Calculated properties

aluminum arsenide (AlAs) (carriers: electrons) was studied in PBEsol, with HSE06's band energies, where its valley factor for conduction electrons equals 3.5.